formula	symmetry	method	result
chalcopyrite-type zinc tin phosphide	-	r2SCAN meta-GGA	cell volume 361.6 Å³; number of atoms in the cell 16
Be₃Zn₃S₄Te₂	P3m1	PET-OMat-S (machine-learned potential)	unit-cell volume 240.7 Å³; number of atoms in the cell 12; volume per atom 20.06 Å³
AgNiF₆	P2₁/c	r²SCAN+U	cell volume 198.2 Å³; number of formula units Z 2
Ca₅Cu₂Ir₂O₁₂	P1	r²SCAN+U	cell volume 268.6 Å³; number of formula units Z 1
Cu2GaAlO4	P-3m1	PW91	volume of the unit cell 87.24 Å³; number of atoms in the cell 8
TiGaSb	P4/nmm	r2SCAN meta-GGA	unit cell volume (Z = 2) 115.5 Å³
β-GaSe	P63/mmc	r²SCAN+rVV10	conventional cell volume (8 atoms) 196.6 Å³; volume per atom 24.58 Å³
In2PSb	C2/m	SOGGA11	volume of the unit cell 197.8 Å³; number of formula units Z 2